At the r2SCAN meta-GGA level, tetragonal RbSrSb (P4/nmm, no. 129) shows a unit cell volume of 276.4 Å³, a number of atoms in the cell of 6 and a volume per atom of 46.07 Å³.
At the rev-vdW-DF2 level, tetragonal SnZnO₂ (P4/nmm, no. 129) shows a unit cell volume of 120.9 Å³ and a number of formula units Z of 2.
According to DFT-LDA, cristobalite-type aluminum phosphate (I-4, no. 82) has a unit cell volume of 183.8 Å³ and a number of atoms in the cell of 12.
At the r2SCAN+rVV10 level, tetragonal CdZnSe₂ (P-4m2, no. 115) shows a unit cell volume of 101.0 Å³, a number of formula units Z of 1 and a volume per atom of 25.26 Å³.
At the r2SCAN+rVV10 level, double perovskite cesium sodium yttrium chloride shows a unit cell volume (Z = 4) of 1205 Å³.
According to SevenNet-l3i5 (machine-learned potential), tetragonal Cs₂AgBr (P4/mmm, no. 123) has a unit cell volume (4 atoms) of 176.1 Å³.
At the DFT-LDA level, trigonal CsTlTe (P3m1, no. 156) shows a unit cell volume of 124.3 Å³, a number of atoms in the cell of 3 and a volume per atom of 41.44 Å³.
At the r2SCAN+rVV10 level, trigonal CeAcUS₆ (P-31c, no. 163) shows a unit cell volume (18 atoms) of 514.8 Å³.
At the r2SCAN meta-GGA level, Sr2AlIn3 (Cm) shows a unit cell volume (12 atoms) of 343.2 Å³.
According to r2SCAN meta-GGA, hexagonal MnNiIn (P6₃/mmc, no. 194) has a unit cell volume of 92.04 Å³ and a number of formula units Z of 2.
According to DFT-LDA, zinc-blende AlP (F-43m) has a unit cell volume of 160.7 Å³ and a number of formula units Z of 4.
At the DFT (PBEsol) level, cubic Nb₆PtSn (Pm-3, no. 200) shows a unit cell volume of 140.0 Å³ and a number of formula units Z of 1.
According to MS-PBEl, hexagonal Ta₄Rh₃ (P6/mmm, no. 191) has a unit cell volume of 112.3 Å³ and a number of atoms in the cell of 7.
At the r2SCAN meta-GGA level, orthorhombic CaHfN₂ (Pmmn, no. 59) shows a unit cell volume (8 atoms) of 125.3 Å³.
According to HSE06 hybrid DFT, TaMoAuAl5 (Pmm2) has a unit cell volume (8 atoms) of 124.1 Å³.
According to r2SCAN meta-GGA, tetragonal NbMo₄Ir₅ (P4/mmm, no. 123) has a unit cell volume of 149.6 Å³ and a number of formula units Z of 1.
At the r2SCAN meta-GGA level, orthorhombic KAuC (Cmcm, no. 63) shows a unit cell volume of 1164 Å³ and a number of atoms in the cell of 48.
According to DFT (PBEsol), trigonal Pb₅Si₇ (P3m1, no. 156) has a unit cell volume of 327.4 Å³ and a number of formula units Z of 1.
According to PET-OMAD-S (machine-learned potential), tetragonal La₅Ag₄Sn (P4/mmm, no. 123) (remark: doubtful: it relaxed to a cell whose proportions differ from the given one's by over 8%) has a unit cell volume (10 atoms) of 269.0 Å³.
According to rev-vdW-DF2, tetragonal Ag₂HgSiSe₄ (I-42m, no. 121) has a unit cell volume (16 atoms) of 424.8 Å³ and a volume per atom of 26.55 Å³.
At the CHGNet 0.3.0 (machine-learned potential) level, Ga2AlN3 (P3m1) shows a unit cell volume of 68.02 Å³ and a number of atoms in the cell of 6.
At the MACE-MPA-0 (machine-learned potential) level, trigonal NiSiN₂ (P3m1, no. 156) shows a unit cell volume of 40.14 Å³ and a number of formula units Z of 1.
At the r2SCAN meta-GGA level, monoclinic NaMgAlO₃ (C2/m, no. 12) shows a unit cell volume of 223.9 Å³ and a number of atoms in the cell of 24.
At the r2SCAN meta-GGA level, rhombohedral Li₂PtF (R-3m, no. 166) shows a unit cell volume (hexagonal axes, 12 atoms) of 130.3 Å³.